{"compound": "MnCoBe4", "space_group": "P63mc", "method": "r2SCAN", "unit cell volume (12 atoms) [Å³]": 105.0, "volume per atom [Å³]": 8.750}
{"compound": "RaPt2S4", "space_group": "P21/m", "method": "r2SCAN", "unit cell volume [Å³]": 326.8, "number of atoms in the cell": 14}
{"compound": "Gd2PdPt3Sn2", "space_group": "P3m1", "method": "r2SCAN", "unit cell volume [Å³]": 163.9, "number of atoms in the cell": 8}
{"compound": "MnSi6", "space_group": "Cmcm", "method": "PBEsol", "unit cell volume [Å³]": 378.1, "number of atoms in the cell": 28, "volume per atom [Å³]": 13.50}
{"compound": "Bi2Sb6Se5STe6", "space_group": "Pm", "method": "PBE+D3(BJ)", "unit cell volume (20 atoms) [Å³]": 581.7}
{"compound": "B2NSb", "space_group": "P-6m2", "method": "LDA", "unit cell volume [Å³]": 57.89, "number of formula units Z": 1}
{"compound": "Ac3AlS6", "space_group": "Cmc21", "method": "r2SCAN", "unit cell volume [Å³]": 1143, "number of atoms in the cell": 40}
{"compound": "RhPtGa2", "space_group": "P21", "method": "r2SCAN", "unit cell volume (Z = 2) [Å³]": 115.7}
{"compound": "NaLiO", "space_group": "P213", "method": "r2SCAN", "unit cell volume (Z = 4) [Å³]": 135.8, "volume per atom [Å³]": 11.32}
{"compound": "Ru3Rh", "space_group": "Pmm2", "method": "PET-OMat-S (machine-learned potential)", "unit cell volume (Z = 1) [Å³]": 55.30, "volume per atom [Å³]": 13.83}
{"compound": "CaNi2AlAs", "space_group": "I-4m2", "method": "MACE-MPA-0 (machine-learned potential)", "unit cell volume (Z = 2) [Å³]": 167.7, "volume per atom [Å³]": 16.77}
{"compound": "B2 LuPd", "method": "vdW-DF2", "unit cell volume (Z = 1) [Å³]": 43.80}